At the r2SCAN with HSE06 band edges level, an aluminum-on-silicon substitution in Ta6Sr3Si4O26 (space group P-62m, No. 189) (remark: further charges may be stable) shows an ε(-/0) − Ev of 1.21 eV and an Ec − ε(-/0) of 3.50 eV.